* Al₅Ag₃PtIr in P4mm: DFT-PBEsol volume of the unit cell (10 atoms) 152.7 Å³, volume per atom 15.27 Å³
* MgAg2TeSe4 in P2/m: DFT-r2SCAN volume of the unit cell 179.2 Å³, number of formula units Z 1, volume per atom 22.40 Å³
* ZnMgSe₂ in P3m1: DFT-PBEsol volume of the unit cell 97.04 Å³, number of formula units Z 1, volume per atom 24.26 Å³
* CuAu-ordered Al₀.₅Ga₀.₅As in P4̄m2: GFN1-xTB (tight binding) volume of the unit cell 91.20 Å³, number of atoms in the cell 4, volume per atom 22.80 Å³
* PtTaTe₄ in C2/m: rev-vdW-DF2 volume of the unit cell (Z = 2) 342.4 Å³
* GaGeInO₄ in R3m: DFT-PBEsol volume of the unit cell (hexagonal axes, Z = 3) 273.5 Å³, volume per atom 13.03 Å³
* InSrCl₃ in Cmcm: rev-vdW-DF2 volume of the unit cell (20 atoms) 612.8 Å³
* MgGePb2N4 in Ama2: DFT-PBEsol volume of the unit cell 489.0 Å³, number of atoms in the cell 32
* Sc₃GeN in P4/mbm: DFT-PBEsol volume of the unit cell (Z = 2) 160.7 Å³
* Ga₂SrS₂Se₂ in Cccm: DFT-HSE06 volume of the unit cell 720.0 Å³, number of atoms in the cell 28
* Al₁₃Fe₃ in R3c: DFT-r2SCAN volume of the unit cell (hexagonal axes, 96 atoms) 1370 Å³
* B₂S₃ in P2₁/c: r2SCAN+rVV10 volume of the unit cell 787.6 Å³, number of atoms in the cell 40